Calculated properties

We ran DFT (r2SCAN) on Y3Mg3C (Fd-3m) and found that its EFG tensor eigenvalue Vzz for Y is -12.9 ×10²¹ V/m², its EFG asymmetry parameter η at the Y site is 0.12, its EFG tensor eigenvalue Vzz for C is 0.45 ×10²¹ V/m² and its EFG asymmetry parameter η at the C site is 0.00.
When YBi2O4Br (P4/mmm) (at 600 K) is calculated with DFT (r2SCAN), the lattice contribution to the thermal conductivity is 3.5 W/mK, the kL (no isotope scattering) is 3.5 W/mK, the lattice thermal conductivity at a grain size of 100 nm is 2.9 W/mK, the lattice component of thermal diffusivity is 1.5 mm²/s, the constant-volume volumetric heat capacity ρc_v is 2.28 MJ/(m³ K) and the Cv-weighted anharmonic phonon linewidth as % of frequency is 6.1.
We ran DFT (r2SCAN) on amorphous Ge35Sb14Se51 (remark: a learned potential made the glass) and found that its low-frequency dielectric constant is 18.374.
When MnScInTe3 (Pnma) is calculated with r2SCAN+rVV10, the convex hull distance ΔE_hull is 39 meV atom⁻¹, the cohesive energy per atom is 3.80 eV atom⁻¹, the crystal density is 5.51 g/cc and the E_form (SOC) is -0.818 eV atom⁻¹.